DFT results

crystal  symmetry  theory  result
AuIrSe2  R-3m  r²SCAN  energy above hull 36 meV/atom; cohesive energy 4.18 eV/atom; density 10.21 g/cm³; formation energy with spin-orbit coupling -0.262 eV/atom
K2Ir(IO3)6  R-3  r²SCAN  energy above hull 0.0 meV/atom; cohesive energy 3.11 eV/atom; density 5.27 g/cm³; formation energy with spin-orbit coupling -0.599 eV/atom
LiCuThS3  Cmcm  r²SCAN  energy above hull 70 meV/atom; cohesive energy 4.92 eV/atom; density 5.17 g/cm³; formation energy with spin-orbit coupling -1.539 eV/atom
Cs2WCl2F4  C2/m  r2SCAN+U+rVV10  energy above hull 4 meV/atom; density 4.77 g/cm³
USnS3  Pnma  r2SCAN+rVV10  energy above hull 67 meV/atom; cohesive energy 4.96 eV/atom; density 5.52 g/cm³; formation energy with spin-orbit coupling -1.222 eV/atom
GdSc(BO3)2  R-3  r²SCAN  energy above hull 14 meV/atom; cohesive energy 7.03 eV/atom; density 4.76 g/cm³
RbAgSrCl4  P21/m  r2SCAN+rVV10  energy above hull 73 meV/atom; cohesive energy 3.64 eV/atom; density 3.49 g/cm³
AgTeF5  Pnma  r2SCAN+rVV10  energy above hull 0.0 meV/atom; cohesive energy 3.44 eV/atom; density 5.52 g/cm³; formation energy with spin-orbit coupling -1.980 eV/atom